* monoclinic InAlGa2O6 (indium aluminum gallium oxide) in Cm: r²SCAN (remark: doubtful) unit cell volume (20 atoms) 223.2 Å³
* tetragonal Ni-Pt-Zn compound Ni2PtZn in I4/mmm: r²SCAN unit cell volume 99.28 Å³, number of formula units Z 2